Computed values

* RhPt4B3 [Cc]: r2SCAN meta-GGA electric field gradient (EFG) V$_{zz}$ at rhodium nuclei -6.67 ×10²¹ V/m², η$_Q$(Rh) 0.51
* barium silver rhodium fluoride BaAgRhF$_6$ [P312, trigonal]: r2SCAN meta-GGA electric field gradient (EFG) V$_{zz}$ at silver nuclei 5.30 ×10²¹ V/m², η$_Q$(Ag) 0.00, electric field gradient (EFG) V$_{zz}$ at barium nuclei -0.50 ×10²¹ V/m², η$_Q$(Ba) 0.00, magnitude of the Ba quadrupole coupling constant 2.87 MHz, highest pure quadrupole resonance frequency of barium 1.44 MHz